At the r²SCAN level, cubic intermetallic Y3Ni2Al6 (space group Im-3m) shows a CIELAB lightness of 78, a CIELAB a* of 4, a CIELAB b* of -5 and a C* (CIELAB color) of 6.

At the r²SCAN level, rhombohedral calcium lanthanum platinum antimonide (CaLaPt10Sb2) (space group R-3) shows a small-sphere absorption in water over the 400–700 nm range of 13 μm²/μm³ and a small-sphere absorption in water over the 700–1350 nm range of 3.9 μm²/μm³.

At the r2SCAN+rVV10 level, orthorhombic TaSe2S (space group Cmcm) shows a dip position in the reflection spectrum of 580 nm and a reflectance at the dip of 29 %.

At the Eliashberg theory (on r2SCAN's linear response, with PBEsol's spin-orbit correction) level, tetragonal tungsten silicide (WSi) (space group P4/nmm) shows an electronic heat capacity coefficient calculated with r2SCAN, after any correction for spin-orbit interaction of 0.88 mJ/(mol K²), an anisotropic Eliashberg T_c (r2SCAN, with any spin-orbit correction) of 0.0 K, an electron-phonon coupling constant λ of 0.15, a superconducting critical temperature T_c (isotropic Migdal–Eliashberg, r2SCAN, with any spin–orbit coupling correction) of 0.0 K, a product λ⟨ω²⟩ of EPC constant and mean square phonon frequency in r2SCAN, with any SOC correction of 117 meV² and an ω_log of 22.8 meV.